LiGaSe2 in Pna21 by a learned potential, harmonic, on a structure that the potential relaxed and DFT didn't => frequency of the softest zone-centre optic mode with a machine-learning interatomic potential (negative when imaginary) 53 1/cm, highest zone-centre mode wavenumber from an ML force field neglecting LO/TO splitting 374 1/cm, MLIP-predicted frequency of the softest cell-doubling mode (negative for an unstable mode) 42 1/cm, most negative phonon frequency (MLIP, 0 if no imaginary modes) 0 1/cm, highest phonon frequency from a machine-learned interatomic potential 389 1/cm, average phonon frequency from a machine-learning interatomic potential 205 1/cm
monoclinic BeMgNaF5 in C2/c by a learned potential, harmonic, on a structure that the potential relaxed and DFT didn't => frequency of the softest zone-centre optic mode with a machine-learning interatomic potential (negative when imaginary) -15 1/cm, highest zone-centre mode wavenumber from an ML force field neglecting LO/TO splitting 861 1/cm, MLIP-predicted frequency of the softest cell-doubling mode (negative for an unstable mode) -34 1/cm, most negative phonon frequency (MLIP, 0 if no imaginary modes) -34 1/cm, highest phonon frequency from a machine-learned interatomic potential 928 1/cm
monoclinic CoSr4N3 in C2/m by PET-OMat, harmonic, on a structure that the potential relaxed and DFT didn't => frequency of the softest zone-centre optic mode with a machine-learning interatomic potential (negative when imaginary) 63 1/cm, highest zone-centre mode wavenumber from an ML force field neglecting LO/TO splitting 697 1/cm, MLIP-predicted frequency of the softest cell-doubling mode (negative for an unstable mode) 34 1/cm, most negative phonon frequency (MLIP, 0 if no imaginary modes) 0 1/cm, highest phonon frequency from a machine-learned interatomic potential 698 1/cm, average phonon frequency from a machine-learning interatomic potential 209 1/cm
trigonal Al2N in P3m1 by PET-MAD, harmonic, on a structure that the potential relaxed and DFT didn't => frequency of the softest zone-centre optic mode with a machine-learning interatomic potential (negative when imaginary) 58 1/cm, highest zone-centre mode wavenumber from an ML force field neglecting LO/TO splitting 821 1/cm, MLIP-predicted frequency of the softest cell-doubling mode (negative for an unstable mode) -21 1/cm, most negative phonon frequency (MLIP, 0 if no imaginary modes) -21 1/cm, highest phonon frequency from a machine-learned interatomic potential 844 1/cm
triclinic In2PtGeS5 in P-1 by PET-MAD, harmonic, on a structure that the potential relaxed and DFT didn't => frequency of the softest zone-centre optic mode with a machine-learning interatomic potential (negative when imaginary) 21 1/cm, highest zone-centre mode wavenumber from an ML force field neglecting LO/TO splitting 392 1/cm, MLIP-predicted frequency of the softest cell-doubling mode (negative for an unstable mode) 8 1/cm, most negative phonon frequency (MLIP, 0 if no imaginary modes) 0 1/cm, highest phonon frequency from a machine-learned interatomic potential 393 1/cm, average phonon frequency from a machine-learning interatomic potential 203 1/cm
hexagonal In2Au3La in P63/mmc by a learned potential, harmonic, on a structure that the potential relaxed and DFT didn't => frequency of the softest zone-centre optic mode with a machine-learning interatomic potential (negative when imaginary) 30 1/cm, highest zone-centre mode wavenumber from an ML force field neglecting LO/TO splitting 132 1/cm, MLIP-predicted frequency of the softest cell-doubling mode (negative for an unstable mode) 18 1/cm, most negative phonon frequency (MLIP, 0 if no imaginary modes) 0 1/cm, highest phonon frequency from a machine-learned interatomic potential 152 1/cm, average phonon frequency from a machine-learning interatomic potential 88 1/cm
tetragonal CuVSi2 in P4/nmm by PET-MAD, harmonic, on a structure that the potential relaxed and DFT didn't => frequency of the softest zone-centre optic mode with a machine-learning interatomic potential (negative when imaginary) 142 1/cm, highest zone-centre mode wavenumber from an ML force field neglecting LO/TO splitting 437 1/cm, MLIP-predicted frequency of the softest cell-doubling mode (negative for an unstable mode) 78 1/cm, most negative phonon frequency (MLIP, 0 if no imaginary modes) 0 1/cm, highest phonon frequency from a machine-learned interatomic potential 473 1/cm, average phonon frequency from a machine-learning interatomic potential 261 1/cm